Calculated properties

We ran HSEsol on the Y-Fe-Ag-Au compound Y6Fe4AgAu (I4/mmm, tetragonal) (remark: doubtful: it relaxed to a cell whose proportions differ from the given one's by over 8%; another spin order may be lower) and found that its magnetic moment per formula unit is 12.11 μB. We ran r2SCAN on BaCe2O4 (barium cerium oxide) (Pnma, orthorhombic) (remark: the magnetic order is undecided) and found that its magnetic moment per formula unit is 2.00 μB. When ErCuSi (erbium copper silicide) (P6_3/mmc, hexagonal) is calculated with r2SCAN (remark: 4f moments left out), the magnetic moment per formula unit is 0.00 μB. When K2MgTiO4 (potassium magnesium titanium oxide) (P2/m, monoclinic) is calculated with HSE06, the magnetic moment per formula unit is 0.00 μB. We ran optB86b-vdW on B20 chromium monosilicide and found that its magnetic moment per formula unit is 0.00 μB. When Ca3SbN (P6_3/mmc, hexagonal) is calculated with r2SCAN, the magnetic moment per formula unit is 0.00 μB. When the Na-Ni-Pd compound Na4Ni3Pd3 (Cm, monoclinic) is calculated with PBEsol (remark: another spin order may be lower), the magnetic moment per formula unit is 1.59 μB. We ran r2SCAN on W7Ge3 (tungsten germanide) (P-3m1, trigonal) and found that its magnetic moment per formula unit is 0.00 μB. We ran r2SCAN on MgMo2O7 (R-3) and found that its magnetic moment per formula unit is 0.00 μB. We ran LDA on MnFeSe2F2 (Pm) (remark: another spin order may be lower) and found that its magnetic moment per formula unit is 6.79 μB. We ran PBE on CaPdSn (P-62m) and found that its magnetic moment per formula unit is 0.00 μB. We ran r2SCAN on the Hf-V-Pd-Sn compound Hf3VPd4Sn4 (P-43m, cubic) and found that its magnetic moment per formula unit is 1.02 μB. We ran r2SCAN on MgRu5 (C2) and found that its magnetic moment per formula unit is 0.00 μB. When Nd2AuZnSi2 (neodymium gold zinc silicide) (P-6m2, hexagonal) is calculated with WC (remark: another spin order may be lower), the magnetic moment per formula unit is 7.38 μB. When Cu3Be4Al5O16 (copper beryllium aluminum oxide) (P-1, triclinic) is calculated with r2SCAN+U (remark: the magnetic order is undecided), the magnetic moment per formula unit is 2.00 μB. We ran r2SCAN on NaBi5Ta4O18 (sodium bismuth tantalum oxide) (Cm, monoclinic) and found that its magnetic moment per formula unit is 0.00 μB. We ran r2SCAN on Fe2WO6 (iron tungsten oxide) (P-31m, trigonal) and found that its magnetic moment per formula unit is 0.00 μB. When Ba2Cu2S3 (barium copper sulfide) (C2/m, monoclinic) is calculated with HSE06, the magnetic moment per formula unit is 0.00 μB. We ran r2SCAN+rVV10 on Nb3O7 (niobium oxide) (P2_1/m, monoclinic) and found that its magnetic moment per formula unit is 0.00 μB. When Ti4CrMnInSb (Pmm2, orthorhombic) is calculated with r2SCAN, the magnetic moment per formula unit is 0.79 μB. We ran r2SCAN on the Fe-Ni-Ru compound Fe2NiRu (Fm-3m, cubic) and found that its magnetic moment per formula unit is 0.00 μB. When Cs2Pb2Sn2O7 (cesium lead tin oxide) (P-3m1, trigonal) is calculated with r2SCAN+rVV10, the magnetic moment per formula unit is 0.00 μB. When Mn2Fe2N (Cmmm) is calculated with PBE (remark: another spin order may be lower), the magnetic moment per formula unit is 8.89 μB. We ran r2SCAN on 9R-BaRuO3 (R-3m) (remark: the magnetic order is undecided) and found that its magnetic moment per formula unit is 0.67 μB. We ran r2SCAN+SOC on U2O2Cl5 (Cmmm, orthorhombic) (remark: other calculations of this phase find no net moment) and found that its magnetic moment per formula unit is 2.75 μB. When HgMnH6 (mercury manganese hydride) (C2/m, monoclinic) is calculated with SCAN+rVV10 (remark: another spin order may be lower), the magnetic moment per formula unit is 3.04 μB. When Sc2ZrGe5Te (Pmmn, orthorhombic) is calculated with r2SCAN, the magnetic moment per formula unit is 0.00 μB. When HfOSe (P2_13, cubic) is calculated with r2SCAN+rVV10, the magnetic moment per formula unit is 0.00 μB. We ran r2SCAN+U on Na3Y2CrO6 (sodium yttrium chromium oxide) (C2/m, monoclinic) and found that its magnetic moment per formula unit is 3.0 μB. We ran r2SCAN+U+rVV10 on CaCu2O3 (calcium copper oxide) (Pmmn, orthorhombic) and found that its magnetic moment per formula unit is 0.00 μB. When the Cr-Pt compound CrPt (P4/mmm, tetragonal) is calculated with PBEsol, the magnetic moment per formula unit is 0.00 μB. We ran r2SCAN+rVV10 on Pt2SbTe (R-3m) and found that its magnetic moment per formula unit is 0.00 μB.